{"formula": "K2 Po4 Rb2 Zr1", "sg": "Pnma, orthorhombic", "xc": "DFT-r2SCAN", "total spin moment per formula unit [μB]": 0.00}
{"formula": "Li4 Mn5 O12", "sg": "C2, monoclinic", "xc": "r2SCAN+U", "remark": "the magnetic order is undecided", "total spin moment per formula unit [μB]": 15.00}
{"formula": "Al1 O4 Ru1", "sg": "P2_1/c, monoclinic", "xc": "r2SCAN+rVV10", "total spin moment per formula unit [μB]": 0.00}
{"formula": "Fe1 Mn1 Ni2", "sg": "I-4m2, tetragonal", "xc": "DFT-PBEsol", "remark": "another spin order may be lower", "total spin moment per formula unit [μB]": 7.31}
{"formula": "half-Heusler ScNiSb", "sg": "F-43m, cubic", "xc": "r2SCAN+rVV10", "total spin moment per formula unit [μB]": 0.00}
{"formula": "Ac1 Cs2 F6", "sg": "P-62m, hexagonal", "xc": "DFT-r2SCAN", "total spin moment per formula unit [μB]": 1.00}
{"formula": "Ba2 Br8 In3 K1", "sg": "P1, triclinic", "xc": "r2SCAN+rVV10", "total spin moment per formula unit [μB]": 0.00}
{"formula": "Al2 Co3 Mg1", "sg": "P4/mmm, tetragonal", "xc": "DFT-r2SCAN", "total spin moment per formula unit [μB]": 0.00}